Simulation summary

When Sr₆O₃N₂ (space group C2/m, monoclinic) is calculated with DFT-PBE, the D_calc is 4.36 g cm⁻³, the formation energy with respect to competing phases is 68 meV atom⁻¹ and the cohesion energy is 4.35 eV atom⁻¹.

We ran DFT-r2SCAN on Heusler Cu₂HfAl and found that its D_calc is 9.45 g cm⁻³, its cohesion energy is 4.79 eV atom⁻¹ and its DOS at the Fermi level is 0.28 per eV per atom.

We ran DFT-r2SCAN on ScS (space group P63/mmc) and found that its D_calc is 3.55 g cm⁻³, its cohesion energy is 5.55 eV atom⁻¹ and its DOS at the Fermi level is 0.536 per eV per atom. Measurements on ScS (Fm-3m) find a density of 3.66 g/cm³ (x-ray).

When NdAu₂Si₂ (neodymium gold silicide) (space group I4/mmm, tetragonal) is calculated with DFT-r2SCAN, the D_calc is 10.38 g cm⁻³, the formation energy with respect to competing phases is -27 meV atom⁻¹ and the DOS at the Fermi level is 0.23 per eV per atom.

When the Ni-Ir compound NiIr (space group P6₃/mmc, hexagonal) is calculated with DFT-r2SCAN, the D_calc is 16.35 g cm⁻³, the cohesion energy is 5.85 eV atom⁻¹ and the DOS at the Fermi level is 1.035 per eV per atom.

We ran r²SCAN+rVV10 on Li₂CdSe₂ (lithium cadmium selenide) (space group P3m1, trigonal) and found that its D_calc is 4.50 g cm⁻³ and its cohesion energy is 3.10 eV atom⁻¹.

When KLiBe₂F₆ (potassium lithium beryllium fluoride) (space group P4₂/n, tetragonal) is calculated with r²SCAN+rVV10, the D_calc is 2.11 g cm⁻³ and the cohesion energy is 4.95 eV atom⁻¹.

When Rb2SrHfO4 (space group Pc) is calculated with DFT-r2SCAN, the D_calc is 4.59 g cm⁻³, the formation energy with respect to competing phases is 66 meV atom⁻¹ and the cohesion energy is 5.33 eV atom⁻¹.

When GdNiGe₃ (gadolinium nickel germanide) (space group Cmmm, orthorhombic) is calculated with DFT-r2SCAN, the D_calc is 7.97 g cm⁻³, the formation energy with respect to competing phases is -6 meV atom⁻¹, the cohesion energy is 4.66 eV atom⁻¹ and the DOS at the Fermi level is 0.24 per eV per atom.

We ran DFT-r2SCAN on the La-Ni-Rh-Sn compound LaNi₂Rh₂Sn (space group Cmmm, orthorhombic) and found that its D_calc is 9.36 g cm⁻³, its formation energy with respect to competing phases is 38 meV atom⁻¹, its cohesion energy is 5.06 eV atom⁻¹ and its DOS at the Fermi level is 0.62 per eV per atom.

We ran r²SCAN+rVV10 on SnIrS (tin iridium sulfide) (space group Pca2₁, orthorhombic) and found that its D_calc is 10.23 g cm⁻³, its cohesion energy is 5.09 eV atom⁻¹ and its DOS at the Fermi level is 0.48 per eV per atom.

We ran DFT-r2SCAN on RuReO4 (space group I41md) and found that its D_calc is 9.08 g cm⁻³, its cohesion energy is 5.59 eV atom⁻¹ and its DOS at the Fermi level is 0.468 per eV per atom.

When PdTeBr (space group P21/m) is calculated with r²SCAN+rVV10, the D_calc is 7.12 g cm⁻³, the formation energy with respect to competing phases is 65 meV atom⁻¹, the cohesion energy is 3.18 eV atom⁻¹ and the DOS at the Fermi level is 0.63 per eV per atom.

When ZnGeI₂F₂ (space group C2, monoclinic) is calculated with r²SCAN+rVV10, the D_calc is 4.23 g cm⁻³, the formation energy with respect to competing phases is 107 meV atom⁻¹ and the cohesion energy is 3.10 eV atom⁻¹.

When NbBeAs (niobium beryllium arsenide) (space group P4/nmm, tetragonal) is calculated with DFT-r2SCAN, the D_calc is 6.25 g cm⁻³, the cohesion energy is 4.40 eV atom⁻¹ and the DOS at the Fermi level is 0.721 per eV per atom.

When LaMgSi (lanthanum magnesium silicide) (space group Pnma, orthorhombic) is calculated with DFT-r2SCAN, the D_calc is 4.34 g cm⁻³, the formation energy with respect to competing phases is 32 meV atom⁻¹, the cohesion energy is 4.01 eV atom⁻¹ and the DOS at the Fermi level is 0.47 per eV per atom.

When MgAl₂S₄ (magnesium thioaluminate) (space group I4̄, tetragonal) is calculated with DFT-r2SCAN, the D_calc is 2.21 g cm⁻³ and the formation energy with respect to competing phases is -24 meV atom⁻¹.

We ran DFT-r2SCAN on La₃Au₄Si₄ (lanthanum gold silicide) (space group Immm, orthorhombic) and found that its D_calc is 9.20 g cm⁻³, its formation energy with respect to competing phases is -10 meV atom⁻¹, its cohesion energy is 4.86 eV atom⁻¹ and its DOS at the Fermi level is 0.36 per eV per atom.

We ran r²SCAN+rVV10 on AgGeI3 (space group P3m1) and found that its D_calc is 5.30 g cm⁻³, its formation energy with respect to competing phases is 58 meV atom⁻¹ and its cohesion energy is 2.55 eV atom⁻¹.

We ran r²SCAN+U on CoMoCl₅ (cobalt molybdenum chloride) (space group C2/m, monoclinic) and found that its D_calc is 3.22 g cm⁻³ and its formation energy with respect to competing phases is 19 meV atom⁻¹.

We ran DFT-r2SCAN on Fe₃MoO₆ (iron molybdenum oxide) (space group R3, rhombohedral) and found that its D_calc is 5.75 g cm⁻³, its formation energy with respect to competing phases is 66 meV atom⁻¹ and its cohesion energy is 5.38 eV atom⁻¹.

When KTlTe₂ (potassium thallium telluride) (space group P6̄m2, hexagonal) is calculated with r²SCAN+rVV10, the D_calc is 5.08 g cm⁻³, the formation energy with respect to competing phases is 78 meV atom⁻¹ and the cohesion energy is 2.66 eV atom⁻¹.

We ran DFT-r2SCAN on Gd₈O₅N₄H₂ (space group R3m, rhombohedral) and found that its D_calc is 8.50 g cm⁻³, its formation energy with respect to competing phases is 45 meV atom⁻¹ and its cohesion energy is 6.14 eV atom⁻¹.

We ran DFT-r2SCAN on Cu(OH)F (space group P212121) and found that its D_calc is 4.80 g cm⁻³, its formation energy with respect to competing phases is 5 meV atom⁻¹ and its cohesion energy is 3.79 eV atom⁻¹.

When ZrHf3N4 (space group Pm-3m) is calculated with DFT-PBEsol, the D_calc is 12.32 g cm⁻³, the mean nearest-neighbour (NN) spacing is 2.257 Å, the a is 4.515 Å and the Hf-site bond length averaged over the 6 nearest neighbours is 2.257 Å.

When NdZn3P3 (space group P63/mmc) is calculated with DFT-PBE, the D_calc is 5.05 g cm⁻³ and the DOS at the Fermi level is 0.02 per eV per atom.

We ran DFT-r2SCAN on Li₂NbO₃ (lithium niobium oxide) (space group C2/m, monoclinic) and found that its D_calc is 4.49 g cm⁻³, its formation energy with respect to competing phases is 76 meV atom⁻¹ and its cohesion energy is 5.56 eV atom⁻¹.

We ran DFT-r2SCAN on TaSiSb (space group P4/nmm, tetragonal) and found that its D_calc is 10.06 g cm⁻³, its formation energy with respect to competing phases is 67 meV atom⁻¹, its cohesion energy is 5.38 eV atom⁻¹ and its DOS at the Fermi level is 0.20 per eV per atom.

We ran DFT-r2SCAN on Cs₃Co₄O₁₂ (cesium cobalt oxide) (space group P6̄m2, hexagonal) and found that its D_calc is 4.14 g cm⁻³, its formation energy with respect to competing phases is 221 meV atom⁻¹, its cohesion energy is 3.89 eV atom⁻¹ and its DOS at the Fermi level is 0.38 per eV per atom.

When ScCrS₂ (scandium chromium sulfide) (space group P3̄m1, trigonal) is calculated with DFT-r2SCAN, the D_calc is 3.83 g cm⁻³, the formation energy with respect to competing phases is 93 meV atom⁻¹, the cohesion energy is 4.86 eV atom⁻¹ and the DOS at the Fermi level is 0.31 per eV per atom.

We ran r²SCAN+rVV10 on Sr₄ON₂ (space group C2/m, monoclinic) and found that its D_calc is 4.33 g cm⁻³, its formation energy with respect to competing phases is 66 meV atom⁻¹ and its cohesion energy is 4.21 eV atom⁻¹.

We ran DFT-PBEsol on PbSrTi2O6 (space group Amm2) and found that its D_calc is 6.698 g cm⁻³, its mean nearest-neighbour (NN) spacing is 2.015 Å, its a is 7.787 Å, its unit-cell edge length b is 5.541 Å, its c is 5.591 Å and its Pb-site bond length averaged over the 12 nearest neighbours is 2.808 Å.